Calculated properties

SnCSi2O8 in C2 by PBE -> volume of the unit cell (Z = 2) 305.7 Å³, volume per atom 12.74 Å³
AgCuSe in Cmcm by PBEsol -> unit cell volume 230.8 Å³, number of atoms in the cell 12
Fe6Ga2Al in C2/m by r2SCAN -> unit-cell volume (36 atoms) 450.0 Å³
MgSiBi2 in P4/mmm by r2SCAN -> unit cell volume (4 atoms) 100.9 Å³
MgZnGe2O6 in R3 by SevenNet-l3i5 (machine-learned potential) -> unit cell volume (hexagonal axes) 306.7 Å³, number of formula units Z 3
LiMn2CuN in P4/mmm by PBE -> unit cell volume (Z = 1) 55.65 Å³
PbSi2Ge2 in Cm by HSE12s -> unit-cell volume 489.7 Å³, number of atoms in the cell 20
Dy4Rh7Ge6 in Im-3m by r2SCAN -> cell volume V (34 atoms) 580.0 Å³, volume per atom 17.06 Å³
CaCO3 in Imm2 by SevenNet-0 (machine-learned potential) -> volume of the conventional unit cell 124.1 Å³, number of atoms in the cell 10, volume per atom 12.41 Å³
Ta3AuZn2 in P4/mmm by HSE06 -> volume of the conventional unit cell 98.28 Å³, number of formula units Z 1
L12 Pt3Mn by r2SCAN -> cell volume (Z = 1) 59.74 Å³
V5Pb in Cmmm by HSE12s -> unit cell volume (Z = 2) 174.6 Å³
MgHgSe2 in P3m1 by PBEsol -> unit cell volume 220.8 Å³, number of formula units Z 2
AgBiO2 in R-3m by PET-MAD-S 1.6+D3(BJ) (machine-learned potential) -> cell volume (hexagonal axes, Z = 3) 217.9 Å³
zinc pyroarsenate (Zn2As2O7) in C2/m by r2SCAN -> cell volume 261.6 Å³, number of formula units Z 2
Pd3In7 in Im-3m by r2SCAN -> conventional cell volume (Z = 4) 858.0 Å³, volume per atom 21.45 Å³
In2GaN3 in Imm2 by rev-vdW-DF2 -> volume of the conventional unit cell 175.1 Å³, number of formula units Z 2, volume per atom 14.59 Å³
Li2Au in Fm-3m by PBEsol -> unit cell volume 223.7 Å³, number of formula units Z 4
C15H15F2NO3 in P-1 by r²SCAN+rVV10 -> volume of the unit cell 648.7 Å³, number of formula units Z 2
MoPd3 in I4/mmm by r2SCAN -> volume of the unit cell 119.2 Å³, number of atoms in the cell 8
YFe3Ga2 in P6/mmm by r2SCAN -> unit cell volume (6 atoms) 93.00 Å³
Tl2Ti2O7 in Pnma by r2SCAN -> volume of the unit cell (44 atoms) 523.2 Å³, volume per atom 11.89 Å³
Cu3AgI4 in P-43m by LDA -> unit cell volume (Z = 1) 220.6 Å³, volume per atom 27.57 Å³
Fr2PdH6 in Fm-3m by HSE06 -> volume of the conventional unit cell 779.7 Å³, number of atoms in the cell 36
CuZrF6 in P-1 by r2SCAN -> volume of the conventional unit cell (Z = 1) 114.3 Å³
ScRh6GeP3 in P-6 by r2SCAN -> unit cell volume (11 atoms) 158.2 Å³, volume per atom 14.38 Å³
HfScAu8Zn2 in P-1 by HSE03 -> volume of the unit cell 211.2 Å³, number of formula units Z 1, volume per atom 17.60 Å³
Ti4Rh3Au5 in C2/m by r2SCAN -> unit cell volume (24 atoms) 379.7 Å³
CdZnSnO4 in Imma by LDA -> volume of the unit cell (28 atoms) 350.8 Å³, volume per atom 12.53 Å³
B2 CaCd in Pm-3m by r2SCAN -> unit cell volume (2 atoms) 55.64 Å³
YAgAs in P63/mmc by PET-OMAD-S (machine-learned potential) -> volume of the conventional unit cell 122.8 Å³, number of atoms in the cell 6
Al2O3 in C2/c by r2SCAN -> cell volume (80 atoms) 735.2 Å³